Computed values

We ran DFT-r2SCAN on larnite (Ca₂SiO₄) and found that its aa component of the lattice thermal conductivity tensor at room temperature (BTE with r2SCAN force constants) is 2.60 W/mK, its b-axis κ_l at room temperature obtained by solving the BTE with the r²SCAN functional is 3.40 W/mK, its lattice contribution to the c-axis thermal conductivity at room temperature from Boltzmann transport theory at the r2SCAN level is 2.64 W/mK, its phonon mean-free-path at a normalised accumulated thermal conductivity of 0.5 at room temperature (Peierls–Boltzmann equation, r²SCAN) is 12.8 nm, its average LTC at room temperature excluding isotope scattering, from r2SCAN Boltzmann transport calculations is 2.91 W/mK and its four-phonon contribution to the total scattering rate of heat-carrying phonons at room temperature (BTE, r2SCAN) is 11.9 %.

When cubic GaSb is calculated with r2SCAN+rVV10, the aa component of the lattice thermal conductivity tensor at room temperature (BTE with r2SCAN force constants) is 37.15 W/mK, the b-axis κ_l at room temperature obtained by solving the BTE with the r²SCAN functional is 37.15 W/mK, the lattice contribution to the c-axis thermal conductivity at room temperature from Boltzmann transport theory at the r2SCAN level is 37.15 W/mK, the phonon mean-free-path at a normalised accumulated thermal conductivity of 0.5 at room temperature (Peierls–Boltzmann equation, r²SCAN) is 462.0 nm, the average LTC at room temperature excluding isotope scattering, from r2SCAN Boltzmann transport calculations is 38.08 W/mK and the four-phonon contribution to the total scattering rate of heat-carrying phonons at room temperature (BTE, r2SCAN) is 22.0 %. As measured, GaSb (F-43m) has a thermal conductivity of 33 W/(m K) (zincblende, 298 K) and a thermal conductivity of 0.33 W/(cm K) (zincblende).

We ran r2SCAN+rVV10 on La2 Sr1 Te4 [I4̄2d, No. 122] and found that its aa component of the lattice thermal conductivity tensor at room temperature (BTE with r2SCAN force constants) is 1.28 W/mK, its b-axis κ_l at room temperature obtained by solving the BTE with the r²SCAN functional is 1.28 W/mK, its lattice contribution to the c-axis thermal conductivity at room temperature from Boltzmann transport theory at the r2SCAN level is 1.35 W/mK, its phonon mean-free-path at a normalised accumulated thermal conductivity of 0.5 at room temperature (Peierls–Boltzmann equation, r²SCAN) is 10.6 nm, its average LTC at room temperature excluding isotope scattering, from r2SCAN Boltzmann transport calculations is 1.31 W/mK and its four-phonon contribution to the total scattering rate of heat-carrying phonons at room temperature (BTE, r2SCAN) is 8.6 %.